Simulation summary

formula, symmetry, case, method, remark, photon energy at which absorption reaches 1 per μm [eV]
bixbyite titanium(III) oxide, -, -, "r2SCAN+U with independent particles and r2SCAN+U's gap, where absorption reaches 1 per μm", -, 0.77
BaAu2GeSe4, I222, -, "r2SCAN with independent particles and HSE06's gap, where absorption reaches 1 per μm", 0.97 eV above the gap, 2.45
ZnAl3As3S, Pmn21, "gap: own, wavelength: 589, thickness: 500", "r2SCAN with independent particles and HSEsol's gap, where absorption reaches 1 per μm", 0.36 eV above the gap, 2.69